Computed values

HSE06 hybrid DFT run on chalcopyrite MgGeAs₂ finished: unit cell volume (16 atoms) = 395.5 Å³
PBEsol+U run on In₆WO₁₂ (space group R3̄, rhombohedral) finished: conventional cell volume (hexagonal axes, Z = 3) = 704.5 Å³